Simulation summary

Cs₂TlF₄ (space group I4/mmm) was studied in r2SCAN meta-GGA, where its Tl–F nearest-neighbor distance equals 2.34 Å and its Cs–F nearest-neighbor distance equals 2.90 Å.
Within r2SCAN meta-GGA, RbRa₂IrO₆ (space group P2₁/c) is found to have an Ir–O nearest-neighbor distance of 1.90 Å, a Rb–O nearest-neighbor distance of 2.67 Å and a Ra–O nearest-neighbor distance of 2.72 Å.
K₂LiIn₃I₆ (space group C2/m) was studied in r2SCAN+rVV10, where its Li–I nearest-neighbor distance equals 3.03 Å, its In–I nearest-neighbor distance equals 3.38 Å and its K–I nearest-neighbor distance equals 3.44 Å.
Within r2SCAN meta-GGA, CaY3Se4 (space group I4/mmm) is found to have a Ca–Se nearest-neighbor distance of 2.88 Å and an Y–Se nearest-neighbor distance of 2.89 Å.
Within r2SCAN+rVV10, Cs3AsO3S (space group P21/m) is found to have an As–O nearest-neighbor distance of 1.69 Å, an As–S nearest-neighbor distance of 2.20 Å and a Cs–O nearest-neighbor distance of 2.85 Å.
Within r2SCAN meta-GGA, GdRuB₂ (space group Pnma) is found to have a nearest-neighbour spacing d(B–B) of 1.75 Å, a Ru–B nearest-neighbor distance of 2.24 Å and a Gd–B nearest-neighbor distance of 2.66 Å.
Y2TiRh4As3 (space group P-4m2) was studied in r2SCAN meta-GGA, where its Rh–As nearest-neighbor distance equals 2.41 Å, its Ti–Rh nearest-neighbor distance equals 2.51 Å and its Y–As nearest-neighbor distance equals 3.02 Å.
Ba6Au2I3Br (space group C2/m) was studied in r2SCAN+rVV10, where its Ba–Au nearest-neighbor distance equals 3.23 Å, its Ba–Br nearest-neighbor distance equals 3.37 Å and its Ba–I nearest-neighbor distance equals 3.57 Å.
Within r2SCAN meta-GGA, Zr4Rh2N (space group Fd-3m) is found to have a Zr–N nearest-neighbor distance of 2.31 Å and a Zr–Rh nearest-neighbor distance of 2.74 Å.
Within r2SCAN+U, CaCoP2O7 (space group P21/c) is found to have a P–O nearest-neighbor distance of 1.51 Å, a Co–O nearest-neighbor distance of 2.00 Å and a Ca–O nearest-neighbor distance of 2.37 Å.
Within r2SCAN+rVV10, C8H11CdN9O10 (space group P-1) is found to have a N–H nearest-neighbor distance of 1.01 Å, a C–H nearest-neighbor distance of 1.08 Å, an O–N nearest-neighbor distance of 1.23 Å, a C–O nearest-neighbor distance of 1.24 Å, a nearest-neighbour spacing d(C–C) of 1.37 Å and a Cd–O nearest-neighbor distance of 2.34 Å.
LaYGaAl (space group F4̄3m) was studied in r2SCAN meta-GGA, where its La–Al nearest-neighbor distance equals 3.20 Å, its La–Ga nearest-neighbor distance equals 3.20 Å and its Y–Ga nearest-neighbor distance equals 3.20 Å.
Mg4ZnGa (space group R-3m) was studied in r2SCAN meta-GGA, where its Mg–Ga nearest-neighbor distance equals 2.78 Å and its Mg–Zn nearest-neighbor distance equals 2.79 Å.
Within r2SCAN+U+rVV10, RbAg₂MnBr₆ (space group P1) is found to have a Mn–Br nearest-neighbor distance of 2.56 Å, an Ag–Br nearest-neighbor distance of 2.61 Å and a Rb–Br nearest-neighbor distance of 3.34 Å.
La₄Bi₄O₃S₈F (space group I4̄2m) was studied in r2SCAN+rVV10, where its La–O nearest-neighbor distance equals 2.35 Å, its La–F nearest-neighbor distance equals 2.49 Å and its Bi–S nearest-neighbor distance equals 2.55 Å.
Within r2SCAN+U, lithium vanadium fluorophosphate (space group P1̄) is found to have a P–O nearest-neighbor distance of 1.53 Å, a Li–F nearest-neighbor distance of 1.88 Å and a V–O nearest-neighbor distance of 1.94 Å.